Calculated properties

Compound & Symmetry & System & Method & Remark & Result \\
\hline
Ga$_2$SiTe & I-42d & under uniaxial strain of +1% in the [001] direction & r2SCAN & - & total energy per atom referenced to zero strain 0.568 meV atom⁻¹; uniaxial stress (tension positive) 0.710 GPa \\
In2B2Al3As7 & R3m & -3% biaxial strain in the (0001) plane, other dimensions held & PBEsol & - & total energy per atom referenced to zero strain 21.54 meV atom⁻¹; half-trace of the in-plane stress tensor (compression negative) -5.598 GPa \\
Mg2ZnO3 & I4/mmm & -2.4% uniaxial strain along [110] & PBEsol & - & total energy per atom referenced to zero strain 4.217 meV atom⁻¹; uniaxial stress (tension positive) -5.949 GPa \\
BeHgS2 & P-4m2 & -0.75% uniaxial strain along [001] & PBEsol & - & total energy per atom referenced to zero strain 0.229 meV atom⁻¹; uniaxial stress (tension positive) -0.484 GPa \\
RhSn2 & I4/mcm & +3% biaxial strain in the (110) plane & MACE-MPA-0 (machine-learned potential) & - & total energy per atom referenced to zero strain 20.96 meV atom⁻¹; half-trace of the in-plane stress tensor (compression negative) 5.128 GPa \\
Ca$_2$VAsO$_7$ & Cm & +1% axial strain along [100] at fixed cross-section & PBEsol & - & total energy per atom referenced to zero strain 0.639 meV atom⁻¹; uniaxial stress (tension positive) 1.403 GPa \\
Zn$_3$Ga$_2$Se$_6$ & R3 & under uniaxial strain of -1% in the [0001] direction & PET-OMAD-S (machine-learned potential) & - & total energy per atom referenced to zero strain 0.648 meV atom⁻¹; uniaxial stress (tension positive) -0.904 GPa \\
Ce2N2Se & P-3m1 & -2% biaxial strain in the (0001) plane & PBEsol & - & total energy per atom referenced to zero strain 11.77 meV atom⁻¹; half-trace of the in-plane stress tensor (compression negative) -5.202 GPa \\
SrPd$_2$In & Pmma & (001) biaxial strain, ε$_∥$ = +2%, ε$_⊥$ = 0 & PET-MAD-S 1.6 (machine-learned potential) & - & total energy per atom referenced to zero strain 7.468 meV atom⁻¹; half-trace of the in-plane stress tensor (compression negative) 2.484 GPa \\
K$_2$YBiS$_4$ & P2/m & under uniaxial strain of +1.5% in the [100] direction & PET-OMAD-S (machine-learned potential) & - & total energy per atom referenced to zero strain 1.254 meV atom⁻¹; uniaxial stress (tension positive) 1.046 GPa \\
Bi4SSeTe4 & R3m, rhombohedral & uniaxial strain ε = +2% along [11-20] & rev-vdW-DF2 & - & total energy per atom referenced to zero strain 1.989 meV atom⁻¹; uniaxial stress (tension positive) 0.992 GPa \\
Al$_4$CO$_4$ (aluminum tetraoxycarbide) & Cmc2$_1$ & (001) biaxial strain, ε$_∥$ = +2%, ε$_⊥$ = 0 & HSE06 & doubtful: two programs disagree under PBEsol & total energy per atom referenced to zero strain 10.02 meV atom⁻¹ \\
ScInN2 & P3m1 & -1.5% uniaxial strain along [1-100] & MS-B86bl & - & total energy per atom referenced to zero strain 1.288 meV atom⁻¹; uniaxial stress (tension positive) -1.701 GPa \\
BaMgAsBr & P4/nmm & +2% biaxial strain in the (110) plane & PET-OMAD-S (machine-learned potential) & - & total energy per atom referenced to zero strain 4.371 meV atom⁻¹; half-trace of the in-plane stress tensor (compression negative) 1.183 GPa \\
Co$_2$WSi$_3$ & P-4m2 & (001) plane strained biaxially by +1.6% & r2SCAN & - & total energy per atom referenced to zero strain 8.022 meV atom⁻¹; half-trace of the in-plane stress tensor (compression negative) 5.942 GPa \\
wurtzite InP & P63mc & +0.75% uniaxial strain along [1-100] & PBEsol & - & total energy per atom referenced to zero strain 0.375 meV atom⁻¹; uniaxial stress (tension positive) 0.661 GPa \\
Sc$_2$GeO$_5$ & C2/c & under uniaxial strain of -1% in the [010] direction & r2SCAN & - & total energy per atom referenced to zero strain 0.752 meV atom⁻¹; uniaxial stress (tension positive) -1.897 GPa \\
Ba$_3$SrNb$_2$O$_9$ & P-3m1 & (10-10) plane strained biaxially by -1.5% & r²SCAN+D3(BJ)+SOC & - & total energy per atom referenced to zero strain 4.071 meV atom⁻¹; half-trace of the in-plane stress tensor (compression negative) -2.853 GPa \\
ZrPt$_7$ & Fm-3m & under uniaxial strain of +3% in the [111] direction & EAM (force field) & - & total energy per atom referenced to zero strain 3.948 meV atom⁻¹; uniaxial stress (tension positive) 2.530 GPa \\
Al$_2$SiO$_5$ & Pnnm & shear strain of +3.6% between the [100] and [001] directions & rigid-ion Morse (force field) & - & total energy per atom referenced to zero strain 2.838 meV atom⁻¹; shear stress τ 2.404 GPa \\
Rb$_2$HfBr$_4$I$_2$ & C2/m & under uniaxial strain of +2.4% in the [010] direction & PBEsol & - & total energy per atom referenced to zero strain 0.898 meV atom⁻¹; uniaxial stress (tension positive) 0.310 GPa \\
LiH$_2$I & P2$_1$/m & (001) plane strained biaxially by +1.5% & r²SCAN+D3(BJ) & - & total energy per atom referenced to zero strain 0.399 meV atom⁻¹; half-trace of the in-plane stress tensor (compression negative) 0.562 GPa \\
K$_2$SrCd$_2$Te$_4$ & C2/m & (010) biaxial strain, ε$_∥$ = -2.4%, ε$_⊥$ = 0 & r2SCAN & - & total energy per atom referenced to zero strain 6.677 meV atom⁻¹; half-trace of the in-plane stress tensor (compression negative) -1.162 GPa \\
lonsdaleite silicon & - & (11-20) plane strained biaxially by -2.4% & PET-OMat-S (machine-learned potential) & - & total energy per atom referenced to zero strain 15.07 meV atom⁻¹; half-trace of the in-plane stress tensor (compression negative) -4.915 GPa \\